Computed values

| crystal | space group | theory | result |
|---|---|---|---|
| tetragonal CsGaO2 | I-42d | r2SCAN+rVV10 | volume of the conventional unit cell 280.0 Å³; number of formula units Z 4 |
| monoclinic AgTeS2O8 | C2/m | r2SCAN+rVV10 | unit-cell volume 331.0 Å³; number of formula units Z 2 |
| tetragonal Ga5P2As3 | I-4m2 | r²SCAN | unit cell volume (20 atoms) 434.0 Å³ |
| 3R-niobium disulfide | R3m | rVV10 | volume of the conventional unit cell (hexagonal axes) 180.1 Å³; number of formula units Z 3; volume per atom 20.01 Å³ |
| orthorhombic BaScP2 | Cmme | r²SCAN | unit cell volume 880.6 Å³; number of formula units Z 8 |
| half-Heusler LiMgSb | - | r2SCAN+rVV10 | conventional cell volume (12 atoms) 286.3 Å³; volume per atom 23.86 Å³ |
| hexagonal silicon carbide | P-6m2 | PBE | unit cell volume 18.64 Å³; number of atoms in the cell 2 |
| LaIr2P2 | I4/mmm | r²SCAN | volume of the conventional unit cell (Z = 2) 176.9 Å³ |
| tetragonal TiV5Mo2 | I4/mmm | r²SCAN | unit-cell volume 228.5 Å³; number of formula units Z 2 |
| monoclinic Na2PdO3 | C2/m | CAM-B3LYP | conventional cell volume 261.5 Å³; number of formula units Z 4 |
| CuAu2TaSe4 | P-42m | PBE | volume of the conventional unit cell (8 atoms) 216.1 Å³ |
| monoclinic ScGaAl2N4 | Cm | r²SCAN | volume of the unit cell 186.5 Å³; number of atoms in the cell 16 |
| monoclinic gold monoselenide | C2/m | vdW-DF3-opt2 | conventional cell volume (8 atoms) 183.7 Å³ |
| cotunnite (PbCl2) | Pnma | r²SCAN | cell volume V 320.5 Å³; number of atoms in the cell 12; volume per atom 26.71 Å³ |
| orthorhombic ZrVN2 | Imm2 | PET-OMat-S (machine-learned potential) | cell volume (Z = 2) 84.76 Å³; volume per atom 10.59 Å³ |
| tetragonal LiMgCdIn | I-4m2 | r²SCAN | unit cell volume (8 atoms) 164.8 Å³ |
| monoclinic InGaTe3 | Cc | PBE | unit cell volume (Z = 4) 706.5 Å³ |
| rhombohedral Na2BiRuO6 | R-3 | r²SCAN | cell volume (hexagonal axes, Z = 6) 793.8 Å³ |
| tetragonal SrZn6 | P4/mmm | rMS-RPBEl | unit cell volume 141.8 Å³; number of formula units Z 1; volume per atom 20.25 Å³ |
| monoclinic Sr2MgZn2O5 | C2/m | r²SCAN | cell volume (20 atoms) 252.4 Å³ |
| rhombohedral Ni3Te4 | R-3m | r2SCAN+rVV10 | volume of the unit cell (hexagonal axes, Z = 3) 438.9 Å³; volume per atom 20.90 Å³ |
| trigonal SnCo3O4 | P3m1 | PBEsol | conventional cell volume (Z = 1) 99.63 Å³ |
| rhombohedral LaScCS | R3m | r²SCAN | unit cell volume (hexagonal axes, 12 atoms) 230.7 Å³ |
| cubic Sr6Pb2O | Fm-3m | r²SCAN | unit-cell volume 1189 Å³; number of atoms in the cell 36 |
| Cu2ZnCdV2O8 | C2/m | PET-OMat-S (machine-learned potential) | cell volume (28 atoms) 343.5 Å³ |
| trigonal CaLa2Te3 | P-3m1 | HSE03 | unit cell volume 200.0 Å³; number of atoms in the cell 6 |
| trigonal lithium thioindate | P3m1 | PBEsol | conventional cell volume (4 atoms) 89.55 Å³; volume per atom 22.39 Å³ |
| monoclinic Mg4Te2I3Br | Cm | rVV10 | unit cell volume 616.3 Å³; number of formula units Z 2 |
| tetragonal BaAg2TlSe4 | I-42m | PBEsol | conventional cell volume (16 atoms) 426.3 Å³ |
| orthorhombic Ta2Ir3B5 | Imm2 | r²SCAN | cell volume 219.2 Å³; number of formula units Z 2; volume per atom 10.96 Å³ |
| LiAgGa2Te4 | I-4 | r²SCAN | conventional cell volume 485.2 Å³; number of atoms in the cell 16 |
| tetragonal SrMgCuSi2 | I-4m2 | HISS+SOC | unit cell volume 198.0 Å³; number of formula units Z 2 |